V<sub>3</sub>Ge<sub>2</sub>Sn (Imm2) / r²SCAN (remark: doubtful; another spin order may be lower) / total magnetic moment 3.89 μB/formula unit